Ca4Y3S8 in C2/m / DFT (r2SCAN) (remark: metallic, and in good metals electrons carry most of the heat) / Pugh's ductility index (B/G): 1.50 / speed of sound (longitudinal): 6.29 km/s / shear wave velocity: 3.74 km/s / average sound speed v<sub>avg</sub>: 4.14 km/s / Debye temperature T<sub>D</sub>: 431 K / κ<sub>L</sub>,min: 0.94 W/(m K)